{"formula": "orthorhombic BiIn3Au2Ag10", "sg": "Pmmm, no. 47", "xc": "TM", "density of states within about 0.4 eV of the Fermi level [states/eV per atom]": 0.323}
{"formula": "orthorhombic ZrP2S7", "sg": "Fddd, no. 70", "xc": "r2SCAN and r2SCAN+rVV10", "electronic permittivity": 5.40, "ionic permittivity": 2.21, "refractive index": 2.32, "birefringence": 0.367, "reflectance below the gap": 0.159, "electronic polarisability [Å³ per formula unit]": 34.0}